Computed values

- SrHf(BO₃)₂ (space group P-31c, No. 163): DFT-r2SCAN calculated density 5.23 g cm⁻³, formation energy with respect to competing phases -10 meV/atom, energy of cohesion 6.96 eV/atom